Experimental results

## NaZrS2 (Ia (α-NaFeO2 type), R-3m, hexagonal axes, Z = 3, X-ray powder diffraction)
Measured results
volume of the unit cell: 236.9 Å³, or 19.74 Å³ per atom